DFT results

| Compound | Space group | Theory | Result |
|---|---|---|---|
| TeAsI | C2 | MACE-MPA-0+D3(BJ) (machine-learned potential) | unit cell volume 760.0 Å³; number of formula units Z 8 |
| In3CdBi | P21/m | PBEsol | unit cell volume (10 atoms) 260.3 Å³ |
| Sr5Ca3Ni2S12 | R32 | PET-OMat-S (machine-learned potential) | unit cell volume (hexagonal axes) 1528 Å³; number of formula units Z 3 |
| Pt2CuGa | P4/mmm, tetragonal | r²SCAN | unit cell volume 55.84 Å³; number of atoms in the cell 4 |
| zinc-blende ScN | F-43m, cubic | PBEsol | unit cell volume 113.9 Å³; number of atoms in the cell 8 |
| NaAl7Ge | P4/nmm, tetragonal | r2SCAN+rVV10 | unit cell volume 314.5 Å³; number of formula units Z 2 |
| ScGa2AlO6 | R3 | PBE | unit cell volume (hexagonal axes, Z = 3) 305.5 Å³ |
| Li3BN2 | C2/m, monoclinic | r2SCAN+rVV10 | unit cell volume 109.3 Å³; number of formula units Z 2 |
| In5Te | Cm, monoclinic | r2SCAN+rVV10 | unit cell volume 338.6 Å³; number of atoms in the cell 12 |
| NbMoTe4 | Pm | r2SCAN+rVV10 | unit cell volume (6 atoms) 157.2 Å³ |
| K2PbPuSe4 | P2/m, monoclinic | r2SCAN+rVV10 | unit cell volume 242.3 Å³; number of atoms in the cell 8; volume per atom 30.29 Å³ |
| Li4Ge2Se5S | P1, triclinic | PET-MAD-S 1.6 (machine-learned potential) | unit cell volume (12 atoms) 277.4 Å³; volume per atom 23.12 Å³ |